Computed values

At the r²SCAN, with a whole hole level, Pd₂BiNaF₈ (space group I422) (element: F, hole: whole) shows a F K-edge energy at the first inflection point (full core hole) of 683.6 eV, a full-core-hole first-peak position in F 1s XAS of 684.0 eV, an absorption cross-section at the first F K-edge peak with a full core hole of 0.329 Mb and a position of the most intense feature in the fluorine K-edge spectrum calculated with a full 1s hole of 691.7 eV.